According to r2SCAN meta-GGA, Au2LaSb in Pmmn has a 11 component of the elastic stiffness tensor in Voigt notation of 125 GPa, a 12 component of the elastic stiffness tensor in Voigt notation of 72.1 GPa, a 13 component of the elastic stiffness tensor in Voigt notation of 74.3 GPa, a 22 component of the elastic stiffness tensor in Voigt notation of 84.8 GPa, a 23 component of the elastic stiffness tensor in Voigt notation of 73.4 GPa and a 33 component of the elastic stiffness tensor in Voigt notation of 67.3 GPa.
At the HSE06@PBE level, HfGeSi2O8 in P3 (-0.8% biaxial strain in the (0001) plane) shows a computed energy band gap of 6.44 eV.
At the r2SCAN meta-GGA level, B2 GaNi(111) surface (outermost layer half a plane of Ni, subsurface Ga) shows a WF of 4.64 eV.
At the HSE06 hybrid DFT level, C7H14AgF3O3S4Si(001) surface in P2_1 (outermost layer H, subsurface half a plane of H, H, C and 2 H, from the bulk band edges) shows a surface ionization potential of 5.41 eV.
At the r2SCAN shifted to the HSE06 gap level, TiScLiO4 in Imma shows a refractive index in the long-wavelength limit of 2.02, an optical dielectric constant of 4.09, a n(589 nm) of 2.08, an optical birefringence (λ → ∞) of 0.074, a birefringence (λ = 589 nm) of 0.087 and an Abbe number Vd of 26.
At the r2SCAN with HSE06's shift level, glassy Te46Ge27Ga14Si13 (remark: a learned potential made the glass; this method failed a lab check: Tauc gap, between like materials) shows a computed Tauc-plot optical bandgap of 0.603 eV.
At the r2SCAN+rVV10 level, ditantalum boride (101)/zirconium (0001) shows a W_sep of 4.44 J/m^2, a shortest interfacial contact distance of 2.51 Å and a contact potential difference Φ(Ta2B) − Φ(Zr) of -0.75 eV.
At the r2SCAN + spin-orbit coupling level, CaMnZnP in P4/nmm shows a magnetic anisotropy energy (MAE) of 0.10 meV per magnetic atom.